composition & method & unit cell volume [Å³] \\
\hline
HoOs2 (MgZn2 type (C14), P63/mmc, Z = 4) & experiment & 213 \\